Computed values

r²SCAN+rVV10 gives Gd1 Sb2 in Cmce a net moment of 0.00 μB/formula unit.
HSE06 gives UNi6Ge6 in P6/mmm (remark: another spin order may be lower) a magnetic moment per formula unit of 5.29 μB.
r²SCAN predicts that AgF2 in Cmce has a magnetic moment of 0.00 μB per formula unit.
r²SCAN gives Ga1 Ni3 Te2 in P6<sub>3</sub>/mmc a magnetic moment per formula unit of 0.00 μB.
LDA predicts that Co1 Ir1 Nb1 Ru1 in F-43m (remark: another spin order may be lower) has a net magnetic moment of 1.03 μB per formula unit.
HISS gives HfFePt2 in P4/mmm a net magnetic moment of 2.71 μB/formula unit.
r²SCAN+rVV10 predicts that hafnium chloronitride in R-3m has a magnetic moment of 0.00 μB/formula unit.
r²SCAN+U predicts that Bi3 Co1 O9 W1 in P2<sub>1</sub> has a magnetic moment of 0.00 μB per formula unit.
LDA gives MnPb in P213 (remark: another spin order may be lower) a total spin moment of 3.39 μB per formula unit.
r²SCAN+rVV10 gives Ge3 Te2 in P-3m1 a total magnetization per formula unit of 0.00 μB.
r²SCAN+rVV10 predicts that F4 Fe1 Na2 in Cm (remark: the magnetic order is undecided) has a total magnetic moment per formula unit of 4.00 μB.
HSEsol gives Ag1 F12 Hg2 O2 Si2 Tl1 in P1 a total magnetic moment of 0.00 μB per formula unit.